* Sr2ZnMoO6 (space group P21/c): DFT-r2SCAN effective mass of electrons 2.20 m0
* tetragonal B2AsN (space group P-4m2), under biaxial strain of +0.5% in the (001) plane: DFT-r2SCAN (remark: without LO-TO splitting) highest-frequency Γ mode without LO–TO splitting 859 cm⁻¹